- Y2NiCuC (No. 123): r2SCAN shear modulus 52.5 GPa, Young's modulus 136 GPa, Poisson ratio 0.29, density 5.87 g/cm³, hydrostatic bulk modulus 108 GPa, universal anisotropy index 1.2
- InSiS3 (P-31m): r²SCAN+rVV10 gap slope with pressure -54.3 meV/GPa, calculated gap slope with log volume 1.46 eV, calculated least direct gap slope with log volume -0.64 eV, hydrostatic bulk modulus 26.8 GPa
- GdNi2O4 (No. 15): r²SCAN+U formation energy -1.98 eV/atom
- KLuO2(11-20) surface (No. 166), 8.4 Å thick: r²SCAN+D3(BJ)-ATM surface electron affinity 1.14 eV
- CuNpBr6 (No. 5): r²SCAN+rVV10 formation energy -1.13 eV/atom
- KIn(BF4)2 (No. 147): r2SCAN calculated band gap 5.30 eV
- Sb3SeS3 (P-1): r²SCAN + spin-orbit coupling (remark: The undoped crystal's own electrons and holes change the coefficient by 10 μV/K or more up to 10²¹ per cm³ at 300 K, up to 10²¹ at 600 K and up to 10²¹ at 900 K, and the second set's often at heavier doping and lower temperature too. Those values, of which some even have their sign reversed, hang on the overlap, and on giving electrons and holes the same relaxation time. r2SCAN can close a real gap. HSE06 gives these bands no gap) undoped conductivity over relaxation time (third, 300 K) 11 ×10¹⁸ per Ω m s, undoped conductivity over relaxation time (third, 600 K) 10 ×10¹⁸ per Ω m s, undoped conductivity over relaxation time (third, 900 K) 10 ×10¹⁸ per Ω m s
- cupric molybdate-III: r2SCAN electron density of states mass 7.4 m_e, effective density of conduction states at 300 K 5e+20 per cm³, distance to the next conduction band of its spin 0.02 eV, hole mass 3.6 m_e, hole density of states mass 5.9 m_e, effective density of valence states at 300 K 3.6e+20 per cm³
- NaCrSeS (No. 160): r2SCAN highest phonon frequency 337 cm-1, highest longitudinal phonon frequency at gamma 331 cm-1, mean phonon frequency 195 cm-1, Debye temperature of the mean phonon frequency 374 K, widest phonon gap 0 cm-1, zero point energy 36.3 meV/atom
- Ga2TeS2 (No. 9), Mg substituting for Ga, 4a site (0.15, 0.41, 0.48), most favorable growth conditions for the defect: r²SCAN+rVV10 with HSE06 band edges (remark: further charges may be stable) formation energy with Fermi level in mid gap 0.75 eV
- ordered Ge1.5Si1.5N4 (No. 146), (0001) in-plane biaxial strain of -0.75%: PET-MAD-S 1.6+D3(BJ) (machine-learned potential) volume 10.2 Å³/atom
- ordered Ba0.2Sr0.8S (No. 71), electrons: HSE06 + spin-orbit coupling Seebeck coefficient at 300 K (doping 1e+18 per cm³) -497 μV/K, Seebeck coefficient at 300 K (doping 1e+19 per cm³) -301 μV/K, Seebeck coefficient at 300 K (doping 1e+20 per cm³) -122 μV/K, Seebeck coefficient at 300 K (doping 1e+21 per cm³) -33 μV/K
- MgTiIn2 (No. 123): r2SCAN quadrupole coupling size (Ti) 15.2 MHz, highest NQR line (Ti) 3.20 MHz, field gradient Vzz (In) -8.86 ×10²¹ V/m², field gradient's asymmetry (In) 0.12, quadrupole coupling size (In) 165 MHz, highest NQR line (In) 27.5 MHz
- CsTlPb (No. 8): PBEsol lowest plasma frequency of any direction 0.48 eV, highest plasma frequency of any direction 4.94 eV, plasma frequency along a 0.72 eV, plasma frequency along b 4.94 eV, plasma frequency along c 1.06 eV, root-mean-square Fermi velocity 6.00 10⁵ m/s
- NaW6CCl18 (No. 1): r²SCAN+U+rVV10 shifted to the HSE06 gap refractive index at long wavelengths 2.35, electronic permittivity 5.54, refractive index at 589 nm 2.32, birefringence at long wavelengths 0.122, birefringence at 589 nm 0.233, onset of direct absorption at 1 per μm 1.07 eV
- NiIrPt6 (No. 139), 193Ir Mössbauer spectrum: r2SCAN isomer shift against Ir metal (Ir) -0.22 mm/s
- C14H19N (No. 2): r²SCAN+rVV10 mean electron effective mass 5.10 m_e
- Fr2TlBr3 (No. 12): r²SCAN+rVV10 formation energy -1.59 eV/atom
- Ba3ZnAs2O (No. 123): mTASK hole mass (harmonic mean over directions) 0.435 m_e, median energy of the optical transitions 5.973 eV
- LiClO4 (Pnma): r2SCAN energy above hull 64 meV/atom, cohesive energy 3.02 eV/atom, density 2.50 g/cm³; vs experiment: density = 2.43 g/cm³ (given as specific gravity)
- CuCd2AlTe4 (I-42m): r²SCAN+rVV10 formation energy -0.44 eV/atom
- Ru2GaSn (No. 123): r2SCAN electrons per atom (filled shells, Ru 4d) 7.6, band centre from the Fermi level (filled shells, Ru 4d) -2.06 eV, electrons per atom (filled shells, Ga 4s) 1.0, band centre from the Fermi level (filled shells, Ga 4s) -7.30 eV, electrons per atom (filled shells, Ga 4p) 2.0, band centre from the Fermi level (filled shells, Ga 4p) -3.93 eV
- K2RuONBr5 (Pnma): r²SCAN+rVV10 field gradient Vzz (K) 0.65 ×10²¹ V/m², field gradient's asymmetry (K) 0.75, quadrupole coupling size (K) 0.945 MHz, highest NQR line (K) 0.515 MHz, field gradient Vzz (Ru) 3.55 ×10²¹ V/m², field gradient's asymmetry (Ru) 0.08
- V10Fe (C2/m): MACE-MPA-0 (machine-learned potential) bulk modulus 208 GPa
- PbMgSe2 (No. 26): r2SCAN onset of strong absorption (10 per μm) 2.788 eV, reflectance at 589 nm 23.43 %, refractive index at 589 nm 2.876, extinction coefficient at 589 nm 0.000, refractive index at 193 nm 1.509, extinction coefficient at 193 nm 1.518
- Ag2CuPO4 (No. 1): HSE06 formation energy -1.19 eV/atom
- Sr3CaIrO6 (R-3c): r2SCAN thermal expansion at 300 K (a) 12.4 ppm/K, thermal expansion at 300 K (b) 12.4 ppm/K, thermal expansion at 300 K (c) 10.8 ppm/K
- Bi3SbSe6 (P21/m), Se vacancy, site 2e at 0.03 0.25 0.89, in the growth that favours it most: r²SCAN+rVV10 with HSE06 band edges (remark: further charges may be stable) formation energy with Fermi level in mid gap 0.68 eV
- BaTiRhP2 (No. 22): LDA density of states within about 0.4 eV of the Fermi level 0.489 states/eV per atom
- TaVTi4Ga2 (No. 139), (001) in-plane biaxial strain of +2%, no out-of-plane cell relaxation: SevenNet-l3i5 (machine-learned potential) (remark: doubtful: it relaxed to a cell whose proportions differ from the given one's by over 8%) lowest optical phonon at the zone centre (negative if imaginary) -38.95 cm⁻¹
- VFe3 (Pm-3m), -0.5% uniaxial strain along [111]: PBEsol (remark: doubtful) lowest optical phonon at the zone centre (negative if imaginary) 218.2 cm⁻¹
- Fe2Pt2O7 (No. 227), calculated at 300 K: r²SCAN+U frequency below which heat is carried (50%) 56 cm-1, frequency below which heat is carried (90%) 148 cm-1